## C10H14AgNO6S (P21)
r2SCAN+rVV10 results
energy above the convex hull: 179 meV per atom
cohesive energy Ec: 4.63 eV atom⁻¹
crystal density: 2.08 g/cm³

## orthorhombic KLiSe3U (Cmcm)
r2SCAN+rVV10 results
U 6d partial density of states at the Fermi level per eV per U atom: 0.085
U 5f partial density of states at the Fermi level per eV per U atom: 1.70
Se 4p partial density of states at the Fermi level per eV per Se atom: 0.068

## brownmillerite-type In2O5Sr2, (010) slab
r²SCAN results
remark: may be polar
surface energy γ: 1.63 J m-2

## Cd5Al2Te8 (I-4m2), (001) surface
r2SCAN+rVV10 results
surface energy γ: 0.46 J m-2